DFT results

With r²SCAN-L, we obtain for IrSr2 (C2/m) a conventional cell volume (12 atoms) of 384.3 Å³ and a volume per atom of 32.02 Å³.